Calculated properties

Mo-Cr compound Mo₃Cr (space group P4/mmm), (110) surface plane, 6.5 Å slab by PBEsol+DMFT -> electronic specific-heat coefficient γ 12.068 mJ/(mol K²)
copper platinum sulfide CuPtS₄ (space group C2/c) by r²SCAN+rVV10 -> isochoric heat capacity C_V at T = 50 K 35.4 J/(mol K), isochoric heat capacity C_V at T = 100 K 72.6 J/(mol K), isochoric heat capacity C_V at T = 200 K 115.2 J/(mol K), isochoric heat capacity C_V at T = 298 K 131.4 J/(mol K), isochoric heat capacity C_V at T = 600 K 144.6 J/(mol K), isochoric heat capacity C_V at T = 1000 K 147.6 J/(mol K)
Y-Ni-Sn compound Y₅Ni₂Sn (space group I4/mcm) by DFT-r2SCAN -> E_hull 34 meV/atom, atomization energy per atom 4.60 eV/atom, electronic DOS g(E_F) 0.91 per eV per atom, bare Sommerfeld coefficient 17.12 mJ/(mol K²), density 5.73 g/cm^3, formation enthalpy with spin-orbit coupling -0.459 eV/atom
cesium chromium selenide Cs₃Cr₂Se₄ (space group C2/c) by r²SCAN+rVV10 -> E_hull 31 meV/atom, atomization energy per atom 3.38 eV/atom, electronic DOS g(E_F) 0.23 per eV per atom, bare Sommerfeld coefficient 4.77 mJ/(mol K²), density 4.50 g/cm^3
ThCr2Si2-type LaCo2Si2 (space group I4/mmm) by DFT-r2SCAN -> 50 K vibrational entropy 9.5 J/(mol K), 100 K vibrational entropy 37.5 J/(mol K), 200 K vibrational entropy 93.0 J/(mol K), 298 K vibrational entropy 135.0 J/(mol K), 600 K vibrational entropy 217.0 J/(mol K), 1000 K vibrational entropy 279.5 J/(mol K)
Mg-Fe-Pt compound Mg₂FePt₉ (space group P4/mmm) by DFT-r2SCAN -> E_hull 1 meV/atom, atomization energy per atom 5.46 eV/atom, electronic DOS g(E_F) 0.81 per eV per atom, bare Sommerfeld coefficient 22.9 mJ/(mol K²), density 17.18 g/cm^3, formation enthalpy with spin-orbit coupling -0.496 eV/atom
nickel silver arsenide NiAgAs₂ (space group P3̄m1) by DFT-r2SCAN -> E_hull 112 meV/atom, atomization energy per atom 3.41 eV/atom, electronic DOS g(E_F) 0.33 per eV per atom, bare Sommerfeld coefficient 3.08 mJ/(mol K²), density 7.67 g/cm^3
GaSi₃C₃N (space group R3m) by a learned potential, harmonic, at constant volume, without any electrons' part, on a structure that the potential relaxed and DFT didn't -> harmonic phonon heat capacity at 298 K calculated with a machine-learned potential 112.8 J/(mol K)
hexagonal antiperovskite Ba₃BiN by r²SCAN+rVV10 -> 50 K vibrational entropy 52.5 J/(mol K), 100 K vibrational entropy 111.0 J/(mol K), 200 K vibrational entropy 184.5 J/(mol K), 298 K vibrational entropy 231.0 J/(mol K), 600 K vibrational entropy 316.5 J/(mol K), 1000 K vibrational entropy 379.5 J/(mol K)
calcium silver silicide Ca₃AgSi₃ (space group C2/m) by DFT-r2SCAN -> E_hull 0.0 meV/atom, atomization energy per atom 3.85 eV/atom, electronic DOS g(E_F) 0.21 per eV per atom, bare Sommerfeld coefficient 3.43 mJ/(mol K²), density 3.28 g/cm^3
LiCr(CO₃)₂ (space group R3̄), element: Li by harmonic phonons (r²SCAN+U, with PBEsol+U's Born charges) -> ratio of upper to lower edge of the lowest phonon band gap (r2SCAN+U, 1 if no gap) 1.02, vibrational zero-point energy at the r2SCAN+U level 111.4 meV/atom, r2SCAN+U vibrational entropy S_vib at 298 K 127 J/(mol K), phonon heat capacity at 298 K in the harmonic approximation (r2SCAN+U) 147 J/(mol K), Li-projected mean phonon frequency from r2SCAN+U 288 cm-1, Li mean force constant ⟨F⟩ from r2SCAN+U 36 N/m
Ta3Ni (space group Pm-3n) by PBEsol+DMFT -> electronic specific-heat coefficient γ 8.240 mJ/(mol K²)
BaS₂F₁₀ (space group C2/c) by r²SCAN+rVV10 -> isochoric heat capacity C_V at T = 50 K 73 J/(mol K), isochoric heat capacity C_V at T = 100 K 136 J/(mol K), isochoric heat capacity C_V at T = 200 K 217 J/(mol K), isochoric heat capacity C_V at T = 298 K 260 J/(mol K), isochoric heat capacity C_V at T = 600 K 304 J/(mol K), isochoric heat capacity C_V at T = 1000 K 316 J/(mol K)
La2Rh3Al9 (space group C2/c) by DFT-r2SCAN -> E_hull 0.0 meV/atom, atomization energy per atom 4.87 eV/atom, electronic DOS g(E_F) 0.39 per eV per atom, bare Sommerfeld coefficient 12.7 mJ/(mol K²), density 5.61 g/cm^3
Ca-Pt-Zn-Sn compound Ca₂Pt₂ZnSn₃ (space group Cm) by DFT-r2SCAN -> E_hull 12 meV/atom, atomization energy per atom 4.12 eV/atom, electronic DOS g(E_F) 0.30 per eV per atom, bare Sommerfeld coefficient 5.60 mJ/(mol K²), density 8.51 g/cm^3, formation enthalpy with spin-orbit coupling -0.755 eV/atom
HfTa₂ReOsB₂ (space group Amm2) by a learned potential, harmonic, at constant volume, on a structure that the potential relaxed and DFT didn't -> harmonic phonon heat capacity at 298 K calculated with a machine-learned potential 145.6 J/(mol K)
Sr-Mg-Al compound SrMg₃Al₂ (space group C2/m) by DFT-r2SCAN -> E_hull 48 meV/atom, atomization energy per atom 2.46 eV/atom, electronic DOS g(E_F) 0.38 per eV per atom, bare Sommerfeld coefficient 5.34 mJ/(mol K²), density 2.32 g/cm^3
YCo5P3 (space group Cmcm) by DFT-r2SCAN -> E_hull 70 meV/atom, atomization energy per atom 4.91 eV/atom, electronic DOS g(E_F) 0.38 per eV per atom, bare Sommerfeld coefficient 8.19 mJ/(mol K²), density 6.99 g/cm^3
Hf-Zr-Mn-Fe compound Hf₂Zr₂MnFe₃ (space group P4mm), superlattice with 2/2 periodicity by PBEsol+DMFT -> electronic specific-heat coefficient γ 19.656 mJ/(mol K²)
SrMg4Ge3 (space group P4/mmm) by PET-OMAD-S (machine-learned potential) -> frequency of the lowest Γ-point optical mode (negative values denote imaginary frequencies) 54.24 cm-1, orientation-averaged linear thermal expansion coefficient α_L(300 K) 18.83 ppm/K, overall Grueneisen parameter (T = 300 K) 1.525, C_p(300 K) 192.40 J/(mol K), 298.15 K entropy 271.04 J/(mol K)
lanthanum palladium gallium antimonide La₂Pd₄GaSb₃ (space group P4̄m2) by DFT-r2SCAN -> E_hull 15 meV/atom, atomization energy per atom 4.45 eV/atom, electronic DOS g(E_F) 0.42 per eV per atom, bare Sommerfeld coefficient 9.8 mJ/(mol K²), density 8.61 g/cm^3, formation enthalpy with spin-orbit coupling -0.970 eV/atom
Ta4Ru (space group I4/m) by PBEsol+DMFT -> electronic specific-heat coefficient γ 7.325 mJ/(mol K²)
Mo-W compound MoW₃ (space group Immm) by PBEsol+DMFT -> electronic specific-heat coefficient γ 4.580 mJ/(mol K²)
MnGeO (space group Imm2) by DFT-r2SCAN -> E_hull 281 meV/atom, atomization energy per atom 4.31 eV/atom, electronic DOS g(E_F) 0.23 per eV per atom, bare Sommerfeld coefficient 1.59 mJ/(mol K²), density 5.58 g/cm^3
europium nickel silicide EuNi₉Si₂ (space group I4₁/amd) by DFT-r2SCAN -> E_hull 0.0 meV/atom, atomization energy per atom 4.82 eV/atom, electronic DOS g(E_F) 1.08 per eV per atom, bare Sommerfeld coefficient 30.6 mJ/(mol K²), density 8.41 g/cm^3
vanadium chromium gallium boride VCr₂GaB₄ (space group Pmmm) by PBEsol+DMFT -> electronic specific-heat coefficient γ 11.880 mJ/(mol K²)
calcium rhodium cobalt phosphide CaRhCoP₂ (space group I4̄m2), under an applied pressure of 12 GPa by PBEsol+DMFT -> electronic specific-heat coefficient γ 9.035 mJ/(mol K²)
manganese aluminum germanide Mn₆AlGe (space group P4/mmm) by DFT-r2SCAN -> atomization energy per atom 3.52 eV/atom, electronic DOS g(E_F) 0.49 per eV per atom, bare Sommerfeld coefficient 9.20 mJ/(mol K²), density 6.39 g/cm^3
La3Co2Ni4 (space group C2/m) by PBEsol+DMFT -> electronic specific-heat coefficient γ 31.230 mJ/(mol K²)
Sc-Pd-Ga compound Sc₃PdGa₂ (space group P4/mmm), (101) surface plane, 12.6 Å slab by PBEsol+DMFT -> electronic specific-heat coefficient γ 9.570 mJ/(mol K²)
alpha-BP₃N₆ by DFT-r2SCAN -> isochoric heat capacity C_V at T = 50 K 4 J/(mol K), isochoric heat capacity C_V at T = 100 K 24 J/(mol K), isochoric heat capacity C_V at T = 200 K 76 J/(mol K), isochoric heat capacity C_V at T = 298 K 121 J/(mol K), isochoric heat capacity C_V at T = 600 K 196 J/(mol K), isochoric heat capacity C_V at T = 1000 K 227 J/(mol K)
Y3O2(SeO3)2Cl (space group Pnma) by DFT-r2SCAN -> 50 K vibrational entropy 24 J/(mol K), 100 K vibrational entropy 87 J/(mol K), 200 K vibrational entropy 211 J/(mol K), 298 K vibrational entropy 312 J/(mol K), 600 K vibrational entropy 524 J/(mol K), 1000 K vibrational entropy 694 J/(mol K)